Calculations on MnIn₂AlO₆ (R3, No. 146) with r²SCAN yield a conventional cell volume (hexagonal axes) of 323.3 Å³, a number of formula units Z of 3 and a volume per atom of 10.78 Å³.